crystal  space group  system  method  remark  formation energy per atom [eV atom⁻¹]
rhombohedral TlIF6  R-3m  -  DFT (r2SCAN)  -  -1.6
trigonal Al3SbAs2  P-3m1  P3m1-ordered, unlike-pair fraction 17%  hybrid DFT (HSE06)  doubtful: it includes the strain energy of another functional's geometry  -0.2
orthorhombic Al2BeSiN4  Pna2_1  -  DFT (r2SCAN)  -  -1.5
trigonal CrLiS2  P-3m1  -  DFT (r2SCAN)  -  -1.3
rhombohedral Zn4AgAu3  R-3m  -  MACE-MPA-0 (machine-learned potential)  -  -0.2
cubic ordered NpAs0.25P0.75  Im-3m  -  DFT (r2SCAN)  -  -1.1
Mn3P  Cmcm  -  DFT (r2SCAN)  -  -0.4
monoclinic PaRb2Po3  C2/m  -  r2SCAN+rVV10  -  -1.0
SnPbSSe  Pm  -  rev-vdW-DF2  -  -0.5
tetragonal Al4Au3MgCa2  P-4m2  -  DFT (r2SCAN)  -  -0.6
Y3MgFe  C2/m  -  DFT (r2SCAN)  -  0.0
monoclinic Ba2GeS4  P2_1/m  -  DFT (r2SCAN)  -  -1.7
monoclinic AuCuSeS3  P2_1/m  -  DFT (r2SCAN)  -  -0.1
GaBSi4Sb2  I-4  -  LAK  doubtful: it includes the strain energy of another functional's geometry  0.2
trigonal OsTl2F6  P-3m1  -  DFT (r2SCAN)  -  -2.0
LiLa2AuO2Se2  P-4m2  -  DFT (LDA)  -  -2.4